Mg2GaPN4 [Pmn21], +0.8% biaxial strain in the (001) plane by DFT (PBEsol) => lowest optical phonon frequency at Γ (imaginary shown as negative) 148.2 cm⁻¹, mean clamped-ion dielectric constant 4.758, n<sub>∞</sub> (orientational average) 2.181
Ba2Te2SeS [P1], +2.4% biaxial strain in the (001) plane by DFT (PBEsol) => lowest optical phonon frequency at Γ (imaginary shown as negative) 32.21 cm⁻¹
tetragonal Nb<sub>2</sub>CrZn [P4/mmm, no. 123], cell parameters taken from Nb<sub>2</sub>MoZn by DFT (PBEsol) => lowest optical phonon frequency at Γ (imaginary shown as negative) 114.3 cm⁻¹
GeSc2Te4 [R-3m], +0.5% biaxial strain in the (0001) plane by DFT-LDA => lowest optical phonon frequency at Γ (imaginary shown as negative) 45.84 cm⁻¹
Cu2CaSnSSe3 [Cm] by DFT (PBEsol) => lowest optical phonon frequency at Γ (imaginary shown as negative) 36.04 cm⁻¹
pyrite-type MgSe<sub>2</sub> by DFT (PBEsol) => lowest optical phonon frequency at Γ (imaginary shown as negative) 71.04 cm⁻¹, mean phonon thermal conductivity κ<sub>ph</sub> at a temperature of 300 K 5.674 W m-1 K-1, isotopically pure lattice thermal conductivity κ<sub>pure</sub> at room temperature, averaged over x, y and z 6.092 W m-1 K-1
rhombohedral CaBi<sub>2</sub>ZrO<sub>6</sub> [R-3, no. 148] by DFT (PBEsol) => lowest optical phonon frequency at Γ (imaginary shown as negative) 84.12 cm⁻¹, mean clamped-ion dielectric constant 5.448, n<sub>∞</sub> (orientational average) 2.334, birefringence Δn (n<sub>e</sub> − n<sub>o</sub>) -0.010
orthorhombic TiAgB [Cmcm, no. 63], biaxially strained by +2.4% in the (100) plane by hybrid DFT (HSE06) => lowest optical phonon frequency at Γ (imaginary shown as negative) 130.2 cm⁻¹
Sc2V3Rh [R-3m] by SevenNet-0 (machine-learned potential) => lowest optical phonon frequency at Γ (imaginary shown as negative) 84.80 cm⁻¹
cubic La<sub>3</sub>YO [Pm-3m, no. 221], at 0.5 GPa by DFT (PBEsol) => lowest optical phonon frequency at Γ (imaginary shown as negative) 91.07 cm⁻¹
cubic ScAgCuIn [F-43m, no. 216], biaxially strained by -2% in the (001) plane by DFT (r2SCAN) => lowest optical phonon frequency at Γ (imaginary shown as negative) 104.4 cm⁻¹
cubic WCr<sub>2</sub> [Fd-3m, no. 227] by DFT (PBEsol) => lowest optical phonon frequency at Γ (imaginary shown as negative) 94.96 cm⁻¹
β-white phosphorus, at 1 GPa by rVV10 => lowest optical phonon frequency at Γ (imaginary shown as negative) 24.13 cm⁻¹
VIr3 [P63/mmc] by DFT (PBEsol) => lowest optical phonon frequency at Γ (imaginary shown as negative) 87.83 cm⁻¹
Ta2Nb2GeSi [P4mm] by DFT (PBEsol) => lowest optical phonon frequency at Γ (imaginary shown as negative) 77.59 cm⁻¹
GdOH [P4/nmm] by hybrid DFT (HSE06) => lowest optical phonon frequency at Γ (imaginary shown as negative) 107.0 cm⁻¹
tetragonal Ru<sub>3</sub>Zn [P4/mmm, no. 123], cell parameters taken from Co<sub>3</sub>Zn by MACE-MPA-0 (machine-learned potential) => lowest optical phonon frequency at Γ (imaginary shown as negative) 195.6 cm⁻¹
cubic RhZnCu<sub>4</sub> [F-43m, no. 216] by PET-MAD-S 1.6 (machine-learned potential) => lowest optical phonon frequency at Γ (imaginary shown as negative) -37.87 cm⁻¹
monoclinic In<sub>2</sub>Ga<sub>2</sub>Se<sub>3</sub>Te [Cm, no. 8], biaxially strained by +1% in the (100) plane by HSE06+D3(BJ) => lowest optical phonon frequency at Γ (imaginary shown as negative) 45.36 cm⁻¹
tetragonal V<sub>4</sub>GaSn [P4/mmm, no. 123], cell parameters taken from V<sub>4</sub>GaGe by DFT (r2SCAN) => lowest optical phonon frequency at Γ (imaginary shown as negative) 129.3 cm⁻¹
orthorhombic Y<sub>2</sub>AlSi<sub>2</sub> [Immm, no. 71], biaxially strained by -1% in the (001) plane by DFT (PBEsol) => lowest optical phonon frequency at Γ (imaginary shown as negative) 148.5 cm⁻¹
orthorhombic Al<sub>5</sub>PAs<sub>4</sub> [Imm2, no. 44] by DFT (r2SCAN) => lowest optical phonon frequency at Γ (imaginary shown as negative) 81.60 cm⁻¹, mean phonon thermal conductivity κ<sub>ph</sub> at a temperature of 300 K 51.89 W m-1 K-1, isotopically pure lattice thermal conductivity κ<sub>pure</sub> at room temperature, averaged over x, y and z 51.89 W m-1 K-1
rhombohedral Mg<sub>2</sub>HgZnTe<sub>4</sub> [R3m, no. 160] by PET-MAD-S 1.6 (machine-learned potential) => lowest optical phonon frequency at Γ (imaginary shown as negative) 21.40 cm⁻¹, mean phonon thermal conductivity κ<sub>ph</sub> at a temperature of 300 K 2.808 W m-1 K-1, κ<sub>lat</sub> ⊥ c at room temperature 3.614 W m-1 K-1, lattice thermal conductivity κ<sub>L</sub> along c at room temperature 1.197 W m-1 K-1, isotopically pure lattice thermal conductivity κ<sub>pure</sub> at room temperature, averaged over x, y and z 2.880 W m-1 K-1
monoclinic Na<sub>4</sub>IrO<sub>4</sub> [C2/m, no. 12] by MACE-MPA-0 (machine-learned potential) => lowest optical phonon frequency at Γ (imaginary shown as negative) 88.07 cm⁻¹